Simulation summary

Q: What does DFT (PBEsol) give for Ba₂CaAl₂As₄ (space group C2/m, monoclinic)?
A: The conventional cell volume is 471.6 Å³ and the number of formula units Z is 2.

Q: What does DFT (LDA) give for Sc₃AlO₆ (space group R-3, rhombohedral)?
A: The volume of the unit cell (hexagonal axes) is 632.6 Å³ and the number of formula units Z is 6.

Q: What does MACE-MPA-0 (machine-learned potential) give for ScAu₂NiO₄ (space group P-3m1, trigonal) (remark: not the ground state)?
A: The volume of the conventional unit cell is 105.6 Å³, the number of atoms in the cell is 8 and the volume per atom is 13.20 Å³.

Q: What does DFT (r2SCAN) give for Sr2BC2N2(CN) (space group P21/m)?
A: The conventional cell volume (18 atoms) is 292.9 Å³ and the volume per atom is 16.27 Å³.

Q: What does DFT (LDA) give for PdIn₂ (space group I4/mcm, tetragonal)?
A: The cell volume is 233.5 Å³, the number of formula units Z is 4 and the volume per atom is 19.46 Å³.

Task: estimate the DFT (LDA) result for AuCl3 (space group P21/c).
Answer: conventional cell volume (16 atoms) 378.0 Å³ and volume per atom 23.62 Å³

Q: What does HISS give for Hf₂TiN (space group Cmmm, orthorhombic)?
A: The unit cell volume is 130.5 Å³, the number of formula units Z is 2 and the volume per atom is 16.31 Å³.

Q: What does DFT (PBE) give for Cu₂ClI (space group R-3m, rhombohedral)?
A: The conventional cell volume (hexagonal axes) is 246.0 Å³ and the number of formula units Z is 3.

Task: estimate the DFT (r2SCAN) result for ZrIr₆Al (space group P4/mmm, tetragonal).
Answer: cell volume V (8 atoms) 118.3 Å³ and volume per atom 14.78 Å³

Task: estimate the PET-MAD-S 1.6 (machine-learned potential) result for AuAgZn₂ (space group Fm-3m, cubic).
Answer: conventional cell volume (Z = 4) 248.9 Å³

Task: estimate the DFT (PBEsol) result for CdCu₄O₅ (space group I-4m2, tetragonal).
Answer: unit cell volume (Z = 2) 239.3 Å³

Q: What does DFT (LDA) give for baghdadite (Ca₃ZrSi₂O₉)?
A: The unit cell volume is 749.4 Å³, the number of formula units Z is 4 and the volume per atom is 12.49 Å³.

Task: estimate the vdW-DF-C09 result for ZnPbAsSb (space group Cc, monoclinic).
Answer: volume of the conventional unit cell 474.8 Å³ and number of formula units Z 4

Q: What does r2SCAN+SOC give for Y₃ZnIn₂ (space group P4/mmm, tetragonal)?
A: The cell volume (Z = 1) is 150.8 Å³ and the volume per atom is 25.13 Å³.

Q: What does DFT (LDA) give for WZ indium monophosphide?
A: The volume of the conventional unit cell (4 atoms) is 99.56 Å³.

Task: estimate the SevenNet-l3i5 (machine-learned potential) result for Sc2AgCuCl8 (space group P-4).
Answer: conventional cell volume 365.9 Å³ and number of atoms in the cell 12